Calculated properties

When monoclinic KClO3 [P21/m] is calculated with rev-vdW-DF2, the formation energy per atom is -0.8 eV/atom. In the lab, KClO3 (P21/m) shows a formation enthalpy of -392.84 kJ/mol (298 K).
We ran WC on RbLi2Bi [R-3m] and found that its formation energy per atom is -0.5 eV/atom.
When Ga4TeSe3 [R3m] is calculated with SCAN+rVV10 (remark: doubtful: it includes the strain energy of another functional's geometry), the formation energy per atom is -0.5 eV/atom.
We ran r2SCAN on NiC [P4/mbm] and found that its formation energy per atom is 0.5 eV/atom.
We ran r2SCAN on Zr4Cu3P8 [P-4m2] and found that its formation energy per atom is -0.9 eV/atom.
We ran r2SCAN on Mn2FeNi [I-4m2] and found that its formation energy per atom is -0.1 eV/atom.
We ran PBEsol on La3YSe4 [Pm-3m] and found that its formation energy per atom is -2.0 eV/atom.
We ran r²SCAN+rVV10 on Cs2SnSe3 [C2/m] and found that its formation energy per atom is -1.1 eV/atom.